CmSCl in No. 14 / r2SCAN+rVV10 / volume of the conventional unit cell 309.8 Å³ / number of atoms in the cell 12 / volume per atom 25.82 Å³
CaBSiN in P4/nmm / PET-OMAD-S (machine-learned potential) / unit cell volume 99.94 Å³ / number of atoms in the cell 8
La2Rh6B in Fm-3m / DFT (r2SCAN) / unit cell volume (36 atoms) 582.5 Å³
CsRuF5 in C2/c / DFT (r2SCAN) / unit cell volume 507.6 Å³ / number of formula units Z 4
TiPt2S3Se3 in No. 156 / rev-vdW-DF2 / unit cell volume (Z = 1) 182.7 Å³
PbFCl-type calcium hydride chloride / DFT (r2SCAN) / unit cell volume 100.1 Å³ / number of atoms in the cell 6 / volume per atom 16.69 Å³
Mg2ZnP2 in No. 156 / DFT (r2SCAN) / unit cell volume (Z = 1) 91.46 Å³ / volume per atom 18.29 Å³
TiZr2Zn3 in No. 123 / DFT (PBEsol) / cell volume V 101.0 Å³ / number of formula units Z 1
HfNi2Si2 in No. 139 / HISS+SOC / volume of the conventional unit cell 131.9 Å³ / number of atoms in the cell 10
Y3S2 in No. 164 / DFT (r2SCAN) / cell volume (5 atoms) 120.6 Å³ / volume per atom 24.12 Å³
ZnBeTe2 in No. 115 / hybrid DFT (HSE06) / unit cell volume 102.2 Å³ / number of atoms in the cell 4
CaLaAuCu in F-43m / SCAN+rVV10 / unit cell volume (16 atoms) 376.8 Å³
NaYIn2Cl6 in No. 146 / DFT (r2SCAN) / unit cell volume (hexagonal axes, 30 atoms) 887.9 Å³
ZnInN in No. 129 / DFT (PBEsol) / unit cell volume 90.43 Å³ / number of formula units Z 2 / volume per atom 15.07 Å³
B2 VRu in Pm-3m / CHGNet 0.3.0 (machine-learned potential) / unit cell volume 27.35 Å³ / number of atoms in the cell 2
ZrAgPdSn in No. 216 / DFT (PBEsol) / cell volume 291.6 Å³ / number of formula units Z 4 / volume per atom 18.23 Å³
Na2GdF6 in P321 / DFT (r2SCAN) / unit-cell volume (18 atoms) 225.5 Å³
Ta2Mn3Si in No. 166 / OFR2 / unit cell volume (hexagonal axes, Z = 3) 234.6 Å³
La12Ni5Zn in No. 71 / DFT (r2SCAN) / unit cell volume 1021 Å³ / number of atoms in the cell 36
InAlN2 in No. 156 / DFT (PBEsol) / unit cell volume 51.62 Å³ / number of atoms in the cell 4
wolframite-type gallium tantalate / DFT (PBEsol) / unit cell volume 127.7 Å³ / number of atoms in the cell 12
Ba7SrS8 in No. 187 / DFT (PBEsol) / unit cell volume 489.2 Å³ / number of formula units Z 1
Hf6TaNbC8 in No. 12 / SevenNet-0 (machine-learned potential) / cell volume (32 atoms) 391.3 Å³ / volume per atom 12.23 Å³
B2 MoW in No. 221 / EAM (force field) / conventional cell volume 31.80 Å³ / number of atoms in the cell 2 / volume per atom 15.90 Å³